{"compound": "Sb₈Te₉", "space_group": "R-3m, No. 166", "method": "r2SCAN+SOC", "remark": "The undoped crystal's own electrons and holes change the coefficient by 10 μV/K or more up to 10¹⁹ per cm³ at 300 K, up to 10²⁰ at 600 K and up to 10²⁰ at 900 K, and the second set's often at heavier doping and lower temperature too. Those values, of which some even have their sign reversed, hang on the overlap, and on giving electrons and holes the same relaxation time. r2SCAN can close a real gap. HSE06 gives these bands no gap", "intrinsic charge-carrier density (ni, 300 K) [cm⁻³]": 1.3e+19, "intrinsic charge-carrier density (ni, 600 K) [cm⁻³]": 3.2e+19, "intrinsic charge-carrier density (ni, 900 K) [cm⁻³]": 6.2e+19}